compound & space group & theory & result \\
\hline
Ca$_{2}$ZrTiGe$_{2}$O$_{10}$ & P-1 & r2SCAN meta-GGA & C11 209 GPa; C12 83.4 GPa; C13 85.8 GPa; C22 223 GPa; C23 77.0 GPa; C33 196 GPa \\
FeGeSbO$_{6}$ & P-31c & r²SCAN+U & C11 383 GPa; C12 167 GPa; C13 118 GPa; C33 253 GPa; C44 105 GPa; C15 -4.8 GPa \\
Co(IO$_{3}$)$_{2}$ & P2$_{1}$ & r2SCAN meta-GGA & C46 0.3 GPa \\
Na4Fe2(PO4)3 & R-3c & r²SCAN+U & C11 196 GPa; C12 82.3 GPa; C13 60.0 GPa; C33 128 GPa; C44 45.4 GPa; C14 0.5 GPa \\
lanthanum rhodium platinum germanide La$_{2}$RhPtGe$_{4}$ & Amm2 & r2SCAN meta-GGA & C44 53.3 GPa; C55 50.2 GPa; C66 35.3 GPa \\
Mn-Al compound Mn$_{2}$Al$_{9}$ & P2$_{1}$/c & r2SCAN meta-GGA & C44 56.4 GPa; C55 42.0 GPa; C66 45.6 GPa; C15 4.9 GPa; C25 -11.0 GPa; C35 4.7 GPa \\
CsClF$_{6}$ & R-3m & r2SCAN meta-GGA & C11 22.1 GPa; C12 7.5 GPa; C13 9.6 GPa; C33 21.0 GPa; C44 6.6 GPa; C14 -4.1 GPa \\
Ca-Ir-Pt-Sn compound Ca$_{2}$IrPtSn$_{4}$ & Amm2 & r2SCAN meta-GGA & C11 111 GPa; C12 88.4 GPa; C13 41.3 GPa; C22 150 GPa; C23 42.6 GPa; C33 106 GPa \\
C$_{4}$H$_{10}$ClNO & P-1 & r²SCAN+rVV10 & C44 6.3 GPa; C55 10.5 GPa; C66 6.7 GPa; C14 -2.4 GPa; C15 -5.2 GPa; C16 0.8 GPa \\
titanium platinum silicide Ti$_{3}$Pt$_{4}$Si$_{4}$ & Immm & r2SCAN meta-GGA & C11 281 GPa; C12 128 GPa; C13 147 GPa; C22 332 GPa; C23 130 GPa; C33 321 GPa \\
lanthanum cobalt iridium silicide La$_{2}$Co$_{3}$IrSi$_{4}$ & P-4m2 & r2SCAN meta-GGA & C11 255 GPa; C12 77.6 GPa; C13 86.0 GPa; C33 150 GPa; C44 107 GPa; C66 105 GPa \\
β-NiZn & Pm-3m & r2SCAN meta-GGA & C11 186 GPa; C12 163 GPa; C44 123 GPa \\
Sr-La-Ru compound SrLa$_{3}$Ru & Pm-3m & r2SCAN meta-GGA & C11 57.9 GPa; C12 26.0 GPa; C44 15.1 GPa \\
yttrium zirconium nitride Y$_{5}$ZrN$_{6}$ & C2/m & r2SCAN meta-GGA & C11 368 GPa; C12 92.4 GPa; C13 93.4 GPa; C22 367 GPa; C23 93.1 GPa; C33 368 GPa \\
C$_{16}$H$_{28}$N$_{2}$O$_{4}$ & P-1 & r²SCAN+rVV10 & C11 15.1 GPa; C12 10.3 GPa; C13 10.0 GPa; C22 27.6 GPa; C23 6.6 GPa; C33 16.9 GPa \\
Hf-Ti compound Hf$_{5}$Ti & P-62m & r2SCAN meta-GGA & C11 186 GPa; C12 76.0 GPa; C13 68.3 GPa; C33 197 GPa; C44 58.5 GPa \\
Ba$_{2}$Sc$_{2}$Sb$_{2}$S & I4/mmm & r²SCAN+rVV10 & C11 118 GPa; C12 26.7 GPa; C13 15.5 GPa; C44 14.5 GPa; C66 30.7 GPa \\
rubidium palladium sulfide Rb$_{2}$Pd$_{3}$S$_{4}$ & Fddd & r2SCAN meta-GGA & C44 8.5 GPa; C55 8.0 GPa; C66 13.1 GPa \\
Hf-Fe compound Hf$_{2}$Fe & Fd-3m & r2SCAN meta-GGA & C11 194 GPa; C12 86.6 GPa; C44 54.6 GPa \\
Zr3Co4Ga2 & C2/m & r2SCAN meta-GGA & C11 143 GPa; C12 101 GPa; C13 108 GPa; C22 214 GPa; C23 92.4 GPa; C33 184 GPa \\
C$_{14}$H$_{20}$N$_{6}$NiS$_{4}$ & P-1 & r²SCAN+rVV10 & C24 1.6 GPa; C25 -0.1 GPa; C26 3.2 GPa; C34 5.6 GPa; C35 -0.3 GPa; C36 2.1 GPa \\
Mg-Pd-Bi compound MgPd$_{9}$Bi$_{2}$ & P4/mmm & r2SCAN meta-GGA & C11 198 GPa; C12 119 GPa; C13 119 GPa; C33 186 GPa; C44 61.6 GPa; C66 60.0 GPa \\
ramanite-(Cs) (CsB$_{5}$O$_{6}$(OH)$_{4}$·2H$_{2}$O) & - & r²SCAN+rVV10 & C44 3.0 GPa; C55 2.1 GPa; C66 12.9 GPa; C15 -1.9 GPa; C25 2.1 GPa; C35 -0.6 GPa \\
Ca4Al3Ge & Pmm2 & r2SCAN meta-GGA & C44 21.2 GPa; C55 32.6 GPa; C66 38.0 GPa \\
Pt6InGa & P4/mmm & r2SCAN meta-GGA & C11 294 GPa; C12 199 GPa; C13 192 GPa; C33 302 GPa; C44 87.8 GPa; C66 88.9 GPa \\
C$_{16}$H$_{20}$Cl$_{2}$CuN$_{4}$O$_{10}$ & P-1 & r²SCAN+rVV10 & C24 5.2 GPa; C25 4.5 GPa; C26 1.9 GPa; C34 1.2 GPa; C35 1.0 GPa; C36 -0.5 GPa \\
bismuth iridium oxide Bi$_{3}$IrO$_{7}$ & Cmcm & r2SCAN meta-GGA & C44 75.4 GPa; C55 66.0 GPa; C66 61.9 GPa \\
C2H8NO3P & P212121 & r²SCAN+rVV10 & C44 12.1 GPa; C55 8.2 GPa; C66 6.4 GPa \\
Sb$_{2}$Se & P-3m1 & r²SCAN+rVV10 & C11 92.7 GPa; C12 29.9 GPa; C13 25.5 GPa; C33 32.0 GPa; C44 28.6 GPa; C14 -15.5 GPa \\
Ba-Ga-Bi compound BaGaBi$_{2}$ & C2/c & r²SCAN+rVV10 & C46 3.8 GPa \\
calcium palladium zinc silicide CaPdZnSi$_{2}$ & I-4m2 & r2SCAN meta-GGA & C11 171 GPa; C12 45.0 GPa; C13 71.7 GPa; C33 193 GPa; C44 60.4 GPa; C66 38.6 GPa \\
Ca2Mg5Au3 & Cmc21 & r2SCAN meta-GGA & C11 71.6 GPa; C12 49.3 GPa; C13 47.5 GPa; C22 78.4 GPa; C23 36.6 GPa; C33 67.5 GPa \\